First-principles data

formula & symmetry & system & theory & remark & top optical phonon [cm-1] \\
\hline
Zr$_{6}$C$_{3}$N$_{2}$ & C2/m & - & DFT (r2SCAN) & without LO-TO splitting & 636 \\
CaLaRu$_{4}$Ge$_{4}$ & P4/mmm & - & PET-OMat-S (machine-learned potential) & without LO-TO splitting & 276 \\
CoMn$_{7}$ & Fm$\bar{3}$m & cell parameters taken from CoNi$_{7}$ & hybrid DFT (HSE06) & doubtful; without LO-TO splitting & 416 \\
ZrAu6Al & P4/mmm & - & MACE-MPA-0 (machine-learned potential) & without LO-TO splitting & 175 \\